DFT results

r2SCAN gives Ni4SrSb12 [Im-3] a hull distance of 51 meV/atom, a cohesive energy of the solid of 3.22 eV per atom, a Fermi-level density of states of 0.66 per eV per atom, a band-structure Sommerfeld coefficient γ_band of 26.4 mJ/(mol K²), a density of 7.39 g cm⁻³ and a spin-orbit-corrected formation energy per atom of -0.224 eV per atom.

r2SCAN predicts that Cd2Cs2F7 [C2/m] has a hull distance of 69 meV/atom, a cohesive energy of the solid of 3.30 eV per atom, a Fermi-level density of states of 0.27 per eV per atom, a band-structure Sommerfeld coefficient γ_band of 6.9 mJ/(mol K²) and a density of 4.74 g cm⁻³.

r2SCAN gives Ga2AuAgSr [Imm2] a hull distance of 27 meV/atom, a cohesive energy of the solid of 3.24 eV per atom, a Fermi-level density of states of 0.33 per eV per atom, a band-structure Sommerfeld coefficient γ_band of 3.85 mJ/(mol K²), a density of 8.10 g cm⁻³ and a spin-orbit-corrected formation energy per atom of -0.493 eV per atom.

Measurements on Cu3As (cubic, I-43d) find a density of 8 g/cm³. r2SCAN gives Cu3As (tricopper arsenide) [P-3m1] a hull distance of 59 meV/atom, a cohesive energy of the solid of 3.58 eV per atom, a Fermi-level density of states of 0.27 per eV per atom, a band-structure Sommerfeld coefficient γ_band of 2.52 mJ/(mol K²) and a density of 7.98 g cm⁻³.

r2SCAN gives Sc2YS3 [P-3m1] a hull distance of 23 meV/atom, a cohesive energy of the solid of 5.65 eV per atom, a Fermi-level density of states of 0.49 per eV per atom, a band-structure Sommerfeld coefficient γ_band of 6.96 mJ/(mol K²) and a density of 4.05 g cm⁻³.

r2SCAN+rVV10 gives Y6BiP2Se3 [C2/m] a hull distance of 41 meV/atom, a cohesive energy of the solid of 5.53 eV per atom, a Fermi-level density of states of 0.32 per eV per atom, a band-structure Sommerfeld coefficient γ_band of 9.0 mJ/(mol K²), a density of 5.84 g cm⁻³ and a spin-orbit-corrected formation energy per atom of -1.872 eV per atom.

r2SCAN gives CdCuF6 [R-3] a hull distance of 53 meV/atom, a cohesive energy of the solid of 3.00 eV per atom, a Fermi-level density of states of 0.20 per eV per atom, a band-structure Sommerfeld coefficient γ_band of 3.84 mJ/(mol K²) and a density of 4.70 g cm⁻³.

r2SCAN predicts that AlGaAu2Ca [P4/nmm] has a hull distance of 14 meV/atom, a cohesive energy of the solid of 3.72 eV per atom, a Fermi-level density of states of 0.38 per eV per atom, a band-structure Sommerfeld coefficient γ_band of 4.45 mJ/(mol K²), a density of 8.72 g cm⁻³ and a spin-orbit-corrected formation energy per atom of -0.668 eV per atom.

r2SCAN predicts that AgPd5La2 [I4/mmm] has a hull distance of 18 meV/atom, a cohesive energy of the solid of 4.62 eV per atom, a Fermi-level density of states of 0.15 per eV per atom, a band-structure Sommerfeld coefficient γ_band of 2.80 mJ/(mol K²) and a density of 10.04 g cm⁻³.

r2SCAN+rVV10 gives BiBa4OTe [Cmcm] a hull distance of 70 meV/atom, a cohesive energy of the solid of 4.22 eV per atom, a Fermi-level density of states of 0.68 per eV per atom, a band-structure Sommerfeld coefficient γ_band of 11.20 mJ/(mol K²), a density of 5.91 g cm⁻³ and a spin-orbit-corrected formation energy per atom of -1.807 eV per atom.

r2SCAN predicts that Al4Pd2Sc3 [C2/m] has a hull distance of 69 meV/atom, a cohesive energy of the solid of 4.58 eV per atom, a Fermi-level density of states of 0.42 per eV per atom, a band-structure Sommerfeld coefficient γ_band of 9.00 mJ/(mol K²) and a density of 4.74 g cm⁻³.

r2SCAN predicts that PdNi5P2 [Immm] has a hull distance of 68 meV/atom, a cohesive energy of the solid of 4.66 eV per atom, a Fermi-level density of states of 0.54 per eV per atom, a band-structure Sommerfeld coefficient γ_band of 10.24 mJ/(mol K²) and a density of 8.23 g cm⁻³.

r2SCAN predicts that In2ZrMg [P4/mmm] has a hull distance of 0.0 meV/atom, a cohesive energy of the solid of 3.42 eV per atom, a Fermi-level density of states of 0.30 per eV per atom, a band-structure Sommerfeld coefficient γ_band of 2.84 mJ/(mol K²) and a density of 6.68 g cm⁻³.

r2SCAN gives PtPdHf2 [Amm2] a hull distance of 0.0 meV/atom, a cohesive energy of the solid of 6.59 eV per atom, a Fermi-level density of states of 0.48 per eV per atom, a band-structure Sommerfeld coefficient γ_band of 4.48 mJ/(mol K²), a density of 14.72 g cm⁻³ and a spin-orbit-corrected formation energy per atom of -0.960 eV per atom.

r2SCAN predicts that Sr5Pt3 [P4/ncc] has a hull distance of 6 meV/atom, a cohesive energy of the solid of 4.02 eV per atom, a Fermi-level density of states of 0.36 per eV per atom, a band-structure Sommerfeld coefficient γ_band of 6.80 mJ/(mol K²), a density of 7.00 g cm⁻³ and a spin-orbit-corrected formation energy per atom of -0.714 eV per atom.

r2SCAN predicts that GaTi2Hf [Cmcm] has a hull distance of 40 meV/atom, a cohesive energy of the solid of 4.98 eV per atom, a Fermi-level density of states of 0.91 per eV per atom, a band-structure Sommerfeld coefficient γ_band of 8.56 mJ/(mol K²), a density of 7.93 g cm⁻³ and a spin-orbit-corrected formation energy per atom of -0.334 eV per atom.

In the lab, Y3Ru4Ge13 (Pm-3n) shows a Sommerfeld coefficient of 7.08 mJ/(mol K²) (cubic Pm3n, single crystal, heat capacity). r2SCAN gives Y3Ru4Ge13 [Pm-3n] a hull distance of 62 meV/atom, a cohesive energy of the solid of 4.82 eV per atom, a Fermi-level density of states of 0.31 per eV per atom, a band-structure Sommerfeld coefficient γ_band of 14.6 mJ/(mol K²) and a density of 7.37 g cm⁻³.

r2SCAN+rVV10 gives SnInSb [P3m1] a hull distance of 110 meV/atom, a cohesive energy of the solid of 2.99 eV per atom, a Fermi-level density of states of 0.36 per eV per atom, a band-structure Sommerfeld coefficient γ_band of 2.52 mJ/(mol K²), a density of 6.83 g cm⁻³ and a spin-orbit-corrected formation energy per atom of -0.022 eV per atom.

r2SCAN gives AmLiS2 [R-3m] a hull distance of 13 meV/atom, a cohesive energy of the solid of 4.25 eV per atom, a Fermi-level density of states of 0.58 per eV per atom, a band-structure Sommerfeld coefficient γ_band of 5.48 mJ/(mol K²), a density of 6.12 g cm⁻³ and a spin-orbit-corrected formation energy per atom of -1.855 eV per atom.

r2SCAN gives Ga3Ti4Zr2C3 [C2/c] a hull distance of 3 meV/atom, a cohesive energy of the solid of 5.99 eV per atom, a Fermi-level density of states of 0.40 per eV per atom, a band-structure Sommerfeld coefficient γ_band of 11.2 mJ/(mol K²) and a density of 5.96 g cm⁻³.

r2SCAN predicts that Zr2TaFe8Al [R3m] has a hull distance of 32 meV/atom, a cohesive energy of the solid of 5.19 eV per atom, a Fermi-level density of states of 0.54 per eV per atom, a band-structure Sommerfeld coefficient γ_band of 15.4 mJ/(mol K²), a density of 8.32 g cm⁻³ and a spin-orbit-corrected formation energy per atom of -0.170 eV per atom.

r2SCAN predicts that Ca3Ga2Si4 [C2/m] has a hull distance of 30 meV/atom, a cohesive energy of the solid of 3.87 eV per atom, a Fermi-level density of states of 0.33 per eV per atom, a band-structure Sommerfeld coefficient γ_band of 7.11 mJ/(mol K²) and a density of 3.27 g cm⁻³.

r2SCAN predicts that ZnSrBa4 [P4/mmm] has a hull distance of 7 meV/atom, a cohesive energy of the solid of 1.98 eV per atom, a Fermi-level density of states of 0.62 per eV per atom, a band-structure Sommerfeld coefficient γ_band of 8.76 mJ/(mol K²) and a density of 3.63 g cm⁻³.

r2SCAN gives Ag4Ca3 [R-3] a hull distance of 32 meV/atom, a cohesive energy of the solid of 2.80 eV per atom, a Fermi-level density of states of 0.41 per eV per atom, a band-structure Sommerfeld coefficient γ_band of 6.86 mJ/(mol K²) and a density of 5.38 g cm⁻³.